DFT results

| Crystal | Symmetry | Method | Result |
|---|---|---|---|
| ScAlGeO | R-3m | r2SCAN | unit cell volume (hexagonal axes, 24 atoms) 389.4 Å³ |
| Pt$_2$La$_2$O$_3$N | Fmmm | r2SCAN | unit cell volume 467.1 Å³; number of atoms in the cell 32 |
| LiMgGa | Pnma | r2SCAN | cell volume V 211.4 Å³; number of formula units Z 4 |
| Sn$_4$GeTe$_5$ | I4 | r2SCAN | volume of the conventional unit cell 633.4 Å³; number of formula units Z 2 |
| Au$_6$PdLi | I4/mmm | PBEsol | volume of the unit cell (Z = 2) 258.4 Å³; volume per atom 16.15 Å³ |
| AlMg$_3$ | Fmmm | rev-vdW-DF2 | unit cell volume (16 atoms) 333.7 Å³; volume per atom 20.86 Å³ |
| ZnGaInO$_4$ | Cm | r2SCAN | cell volume V (Z = 2) 164.1 Å³; volume per atom 11.72 Å³ |
| SOCl$_2$ | P2$_1$/m | HSE06+D3(BJ) | unit cell volume 198.7 Å³; number of formula units Z 2; volume per atom 24.83 Å³ |
| Pd6GaAl | P4/mmm | r2SCAN | volume of the conventional unit cell (8 atoms) 116.6 Å³ |
| InScCs$_2$Br$_6$ | Fm-3m | PBE | unit cell volume 1596 Å³; number of formula units Z 4; volume per atom 39.90 Å³ |
| VZrN$_2$ | Pmmn | PET-OMat-S (machine-learned potential) | cell volume 82.83 Å³; number of atoms in the cell 8; volume per atom 10.35 Å³ |
| RuCdCsBr$_6$ | C2 | r2SCAN+rVV10 | cell volume (Z = 4) 1296 Å³ |
| Na3SbO4 | P2/c | r2SCAN | conventional cell volume 193.9 Å³; number of formula units Z 2 |
| Ga$_2$BeTe$_4$ | I-4 | r2SCANh | cell volume (14 atoms) 402.6 Å³ |
| TaAlO$_4$ | Cmc2$_1$ | PET-OMat-S (machine-learned potential) | conventional cell volume (24 atoms) 293.9 Å³ |
| CrSr$_2$As$_2$O$_9$ | P2$_1$/m | PBE+U | cell volume (Z = 2) 403.2 Å³ |
| Zr$_2$SrBa$_2$O$_7$ | C2/m | r2SCAN | unit cell volume (Z = 4) 752.2 Å³; volume per atom 15.67 Å³ |
| AlBN2 | P3m1 | PBE | unit-cell volume (Z = 1) 33.40 Å³ |
| HgCu$_2$SiTe$_3$S | Cm | r2SCAN | volume of the unit cell 410.2 Å³; number of formula units Z 2 |
| BaH$_2$Te$_2$O$_8$ | P2$_1$/c | r2SCAN | cell volume V (Z = 4) 680.2 Å³ |
| Pb$_3$Mg$_2$S$_4$Se | R-3m | HSE06 | volume of the conventional unit cell (hexagonal axes) 701.7 Å³; number of formula units Z 3 |
| Sn$_2$SeTe | R-3m | PET-MAD-S 1.6 (machine-learned potential) | cell volume (hexagonal axes) 359.0 Å³; number of formula units Z 3 |
| Al$_6$Cu$_2$CoIr | P3m1 | PBEsol | unit-cell volume (Z = 1) 145.3 Å³ |
| RuP$_2$ | Cmc2$_1$ | PBE | unit cell volume 172.8 Å³; number of formula units Z 4 |
| ScLuCs$_2$Se$_4$ | R-3m | HSE06 | cell volume V (hexagonal axes, Z = 3) 728.7 Å³; volume per atom 30.36 Å³ |
| RuP | P-1 | r2SCAN | cell volume 323.3 Å³; number of atoms in the cell 24; volume per atom 13.47 Å³ |
| Ge$_2$BrCl$_7$ | R3m | rev-vdW-DF2 | volume of the conventional unit cell (hexagonal axes, 30 atoms) 916.5 Å³; volume per atom 30.55 Å³ |
| Mo$_3$Ru$_2$Nb$_4$ | P-3m1 | PBEsol | cell volume 142.4 Å³; number of atoms in the cell 9 |
| CdI$_2$ | R-3m | PET-MAD-S 1.6+D3(BJ) (machine-learned potential) | conventional cell volume (hexagonal axes, Z = 3) 320.0 Å³ |
| AgYOS | R-3m | r2SCAN50 | unit cell volume (hexagonal axes) 412.8 Å³; number of atoms in the cell 24; volume per atom 17.20 Å³ |
| BiCsGeS$_4$ | P2$_1$/c | HSEsol | unit cell volume (28 atoms) 795.2 Å³ |
| Cd$_4$TeSe$_3$ | P-43m | r2SCAN | unit-cell volume 243.0 Å³; number of formula units Z 1 |